compound & space group & case & method & remark & result \\
\hline
TiV4Cr & P21/m, monoclinic & - & r²SCAN & - & Ti 3d orbital occupancy per atom 3.0; centre of gravity of the occupied Ti 3d states with respect to the Fermi energy -1.63 eV; V 3d orbital occupancy per atom 4.0; centre of gravity of the occupied V 3d states with respect to the Fermi energy -1.53 eV; Cr 3d orbital occupancy per atom 5.1; centre of gravity of the occupied Cr 3d states with respect to the Fermi energy -1.97 eV \\
AgAu3Zn2 & Cmmm, orthorhombic & - & r²SCAN & - & L* value 90; a* 3; b* 12; C* value in CIELAB color space 12 \\
MnTiSnO6 & P42nm, tetragonal & - & r2SCAN+U & - & Mn 3d orbital occupancy per atom 4.7; occupied Mn 3d band center relative to the valence band maximum -4.29 eV; Ti 3d orbital occupancy per atom 1.8; occupied Ti 3d band center relative to the valence band maximum -3.64 eV; Sn 5s orbital occupancy per atom 0.6; occupied Sn 5s band center relative to the valence band maximum -6.91 eV \\
MgZnSi2Sb3P & P1 & -1.6% uniaxial strain along [001] & PET-MAD-S 1.6+D3(BJ) (machine-learned potential) & - & lowest zone-center optical phonon frequency (negative if imaginary) 59.34 cm⁻¹ \\
MgNi5As2 & Immm & - & r²SCAN & - & minimum nickel–arsenic bond distance d_min 2.25 Å; minimum magnesium–arsenic bond distance d_min 2.84 Å \\
CrSbSe3 (chromium antimony triselenide) & Pnma, orthorhombic & - & r2SCAN+rVV10 & - & energy separation between the spin-up and spin-down valence band maxima 0.30 eV; E_CBM(opposite spin) − E_CBM 0.30 eV \\
C10H6ClNO2 & P21/c, monoclinic & - & r2SCAN+rVV10 & - & V_zz(N) 11.5 ×10²¹ V/m²; electric field gradient asymmetry η at the nitrogen nucleus 0.82; unsigned quadrupole coupling constant (QCC) of N 5.69 MHz; highest ν_NQR(N) 5.43 MHz; V_zz(Cl) 34.7 ×10²¹ V/m²; electric field gradient asymmetry η at the chlorine nucleus 0.12 \\
Sr8Co4Fe4O23 & Imm2, orthorhombic & - & HSE & - & calculated single-spin-channel band gap 1.22 eV \\
NaCuZrTeSe2 & Cmcm & - & r²SCAN & - & Re(ε) at 633 nm 8.5; absorptive part ε_2 of the complex permittivity for 633 nm light 9.6 \\
SrTaF7 & P21/m, monoclinic & electrons & r2SCAN + SOC & The electrons are so heavy that they may hop rather than move in bands, which the calculation assumes & Seebeck coefficient (1e+18 cm⁻³ doping, 600 K) -840 uV/K; Seebeck coefficient (1e+19 cm⁻³ doping, 600 K) -641 uV/K; Seebeck coefficient (1e+20 cm⁻³ doping, 600 K) -443 uV/K; Seebeck coefficient (1e+21 cm⁻³ doping, 600 K) -242 uV/K \\
C2F6O3 & P-1 & at 1.5 GPa & PET-OMat-S+D3(BJ) (machine-learned potential) & without LO-TO splitting & ω_max(Γ) 1232 cm⁻¹ \\
C18H14O4S3 & P21, monoclinic & - & r2SCAN+rVV10 shifted to the HSE06 gap & - & static refractive index n(0) 1.84; electronic dielectric constant 3.40; refractive index at 589 nm 1.91; double refraction at long wavelengths 0.087; birefringence Δn at 589 nm 0.104; Abbe no. 18 \\
beta-niobium hemicarbide & - & under uniaxial strain of -2% in the [11-20] direction & MS-B86bl & - & density of states within about 0.2 eV of the Fermi energy 0.422 states/eV per atom \\
F-43m InP(110) on F-43m AlSb(110) & - & - & r2SCAN+rVV10 & - & work of separation per unit interface area 1.65 J/m2; shortest interatomic distance across the interface 2.37 Å; interface dipole energy -0.02 eV \\
Mg6HgIn & P-6m2 & - & r²SCAN & - & volume per atom 21.4 Å^3/atom \\
ordered AgIn2.5Al0.5 & I4/mmm, tetragonal & - & r²SCAN & - & density of states within about 0.2 eV of the Fermi energy 0.440 states/eV per atom \\
diamond(110) with a Ba overlayer & - & - & r2SCAN with HSE06 band edges & this method failed its lab check & Schottky barrier Φ_n 3.84 eV; Schottky barrier Φ_p 1.46 eV \\
La2Ir3AuGe4 & P-4m2, tetragonal & - & r²SCAN & elastically unstable & single-crystal elastic constant C11 207 GPa; single-crystal elastic constant C12 94.5 GPa; single-crystal elastic constant C13 123 GPa; single-crystal elastic constant C33 220 GPa; single-crystal elastic constant C44 51.8 GPa; single-crystal elastic constant C66 -1.8 GPa \\
Ni5IrGe2 & Pbam & - & r²SCAN & - & formation energy -0.21 eV atom⁻¹ \\
CuFeRh2O5 & Cmc21, orthorhombic & - & r2SCAN+U+rVV10 & - & formation energy -0.97 eV atom⁻¹ \\
Sm3Au3Bi4 & I-43d, cubic & Au self-interstitial, in the growth limit that most favours this defect & r2SCAN+rVV10 with HSE06 band edges & - & formation energy at the VBM for charge state +1 0.23 eV; formation energy at the VBM for charge state 0 0.99 eV \\
TlAlMo2O8 (thallium aluminum molybdate) & P-3m1, trigonal & - & r²SCAN & - & hole eff. mass (ab plane) 2.4 mₑ; hole effective mass along the c axis 6.4 mₑ \\
SnSi2As4 & P-42m, tetragonal & temperature: 600 K & r²SCAN & - & grain-interior phonon thermal conductivity parallel to a at 100 nm grain size 4.3 W/m-K; phonon thermal conductivity in the b direction inside one 100 nm grain 4.3 W/m-K; κ_L along c in a single 100 nm grain 2.5 W/m-K \\
Ba2Se3 & I41md, tetragonal & - & r2SCAN+rVV10 & - & Pugh's ratio B/G 2.05; compressional wave velocity 3.30 km s⁻¹; transverse acoustic velocity 1.80 km s⁻¹; average speed of sound 2.00 km s⁻¹; Debye temp. 188 K; minimum lattice contribution to the thermal conductivity 0.38 W/m-K \\